DFT (r2SCAN) run on TlCuC₂N₂ [P2₁/c] finished: cell volume V = 440.9 Å³, number of atoms in the cell = 24
MACE-MPA-0 (machine-learned potential) run on Ge₂Pb₃C₃Sn₂ [P3m1] finished: cell volume V (Z = 1) = 221.5 Å³